First-principles data

Formula, Symmetry, Case, Method, Remark, Result
trigonal Cs2HfF6 (cesium hexafluorohafnate), P-3m1, "Ba at the Cs position (Ba_{Cs}), at the chemical potential limit most favorable to the defect", r²SCAN with HSE06 band edges, further charges may be stable, formation energy with Fermi level at valence band top (charge +1) -6.51 eV; formation energy with Fermi level at valence band top (charge -1) 11.11 eV
monoclinic Hf8C4N3, C2/m, "Nb at the Hf position (Nb_{Hf}) (next to 4 C and 1 N), 1 out of 16", hybrid DFT (HSE06), doubtful: it includes the strain energy of another functional's geometry, substitution energy 0.59 eV